- CuPt (P-6m2): PBEsol S_298.15 74.40 J/(mol K)
- ZrCO4 (I4_1/amd): PET-OMAD-S (machine-learned potential) S_298.15 69.96 J/(mol K)
- GaBAs2 (R3m): PET-OMAD-S (machine-learned potential) S_298.15 101.64 J/(mol K)
- θ-Al2Cu (I4/mcm), at 6 GPa: PBEsol S_298.15 78.39 J/(mol K)
- rhombohedral AlF3: PET-OMAD-S (machine-learned potential) S_298.15 70.12 J/(mol K); vs experimental value: standard entropy 66.4 J/(mol K) (hexagonal, 298 K)
- HgBeS2 (R3m): PBEsol S_298.15 119.48 J/(mol K)
- SrGaGeH (P3m1): PBEsol S_298.15 114.36 J/(mol K)
- Ga3P2As (P3m1): PBEsol S_298.15 171.48 J/(mol K)
- InAl2P2N (P3m1): PBEsol S_298.15 132.78 J/(mol K)
- YScGaN3 (P3m1): PET-OMAD-S (machine-learned potential) S_298.15 119.10 J/(mol K)
- Ga3P2Sb (P3m1): PET-OMAD-S (machine-learned potential) S_298.15 187.56 J/(mol K)
- GeSi2 (P3m1): PET-OMAD-S (machine-learned potential) S_298.15 72.48 J/(mol K)
- Y2ScGaN4 (R-3m): PET-OMAD-S (machine-learned potential) S_298.15 164.08 J/(mol K)
- CaMg2Bi2 (P-3m1), at 1 GPa: PBEsol S_298.15 197.45 J/(mol K)
- NaSn (P4/mmm): PBEsol S_298.15 89.12 J/(mol K)
- TaVN2 (P-6m2): PET-OMAD-S (machine-learned potential) S_298.15 60.64 J/(mol K)